Computed values

NbP (niobium phosphide) in P63/mmc, hexagonal; PET-OMAD-S (machine-learned potential) (remark: doubtful: it relaxed to a cell whose proportions differ from the given one's by over 8%); unit cell volume 63.19 Å³; number of atoms in the cell 4
Sr4BiO7 in P21; r²SCAN+rVV10; unit cell volume (Z = 2) 382.6 Å³
NbPbSn2Ti2Zr3 in Amm2, orthorhombic; r2SCAN meta-GGA; unit cell volume (18 atoms) 382.6 Å³; volume per atom 21.25 Å³
SeTeZn2 in R3m, rhombohedral; GGA-PBE; unit cell volume (hexagonal axes) 317.0 Å³; number of formula units Z 3